DFT results

MACE-MPA-0 (machine-learned potential) predicts that gamma-CuI in F-43m has a unit cell volume (8 atoms) of 225.3 Å³.
DFT (LDA) gives BaNiSn2 in R-3m a volume of the conventional unit cell (hexagonal axes, 12 atoms) of 304.8 Å³.
DFT (LDA) gives ordered In0.875Al0.125As in F-43m a cell volume (64 atoms) of 1716 Å³.
DFT (r2SCAN) gives SrLaCuGaO5 in Cm a conventional cell volume (Z = 4) of 487.8 Å³ and a volume per atom of 13.55 Å³.